DFT results

* BaZn [Pm-3m]: r²SCAN, harmonic, at constant volume r²SCAN-calculated harmonic lattice heat capacity C_v at 298 K 49.4 J/(mol K)
* SbTe4Y5 [I4/mmm]: r²SCAN+rVV10, harmonic, at constant volume r²SCAN-calculated harmonic lattice heat capacity C_v at 298 K 242 J/(mol K)
* AsCdGePSn [P1], element: Cd: r²SCAN, harmonic, at constant volume r²SCAN-calculated harmonic lattice heat capacity C_v at 298 K 117.0 J/(mol K)
* BeCl4Li2 [Pnma]: r²SCAN, harmonic, at constant volume r²SCAN-calculated harmonic lattice heat capacity C_v at 298 K 153.3 J/(mol K)